First-principles data

At the r²SCAN level, Ti3Mo [No. 166] shows a unit cell volume (hexagonal axes, 12 atoms) of 198.6 Å³. According to PET-MAD-S 1.6+D3(BJ) (machine-learned potential), AlBiO4 [Cmmm] has a unit cell volume of 133.3 Å³ and a number of atoms in the cell of 12. According to LDA, BaHgO2 [No. 166] has a unit cell volume (hexagonal axes) of 263.0 Å³ and a number of atoms in the cell of 12. At the HSE level, TiAl3 [No. 69] shows a unit cell volume of 250.6 Å³ and a number of atoms in the cell of 16. At the SevenNet-l3i5+D3(BJ) (machine-learned potential) level, Zn4HfSiO8 [No. 82] shows a unit cell volume (Z = 2) of 354.3 Å³. According to GGA-PBEsol, LaScAl2O6 [No. 44] has a unit cell volume of 204.2 Å³ and a number of atoms in the cell of 20. According to rev-vdW-DF2, ZrI2Cl [No. 38] has a unit cell volume (Z = 4) of 559.9 Å³. According to r²SCAN, SrPd5Pt3TlSi8 [No. 6] has a unit cell volume of 322.9 Å³ and a number of atoms in the cell of 18.